La5Mg intermetallic (P4/mmm)
functional: DFT-r2SCAN
fractional change in magnetic moment per fractional change in volume: 1.81
bulk modulus: 24.5 GPa

CoPt12Cu3 intermetallic (P4/mmm)
functional: DFT-r2SCAN
fractional change in magnetic moment per fractional change in volume: 0.36
bulk modulus: 245 GPa